Computed values

| Crystal | Symmetry | Method | Enthalpy of formation [eV per atom] |
|---|---|---|---|
| cubic CoPt2Te4 | Fd-3m, cubic | vdW-DF-cx | -0.21 |
| orthorhombic NaPd5As2 | Immm, orthorhombic | r2SCAN meta-GGA | -0.42 |